Formula & Space group & Method & Remark & Mixing enthalpy with respect to R3m ZrSHBr and R3m ZrOHBr [meV per atom] \\
\hline
Zr$_4$S$_3$OH$_4$Br$_4$ & R3m, rhombohedral & DFT (LDA) & doubtful: it includes the strain energy of another functional's geometry & 7.894 \\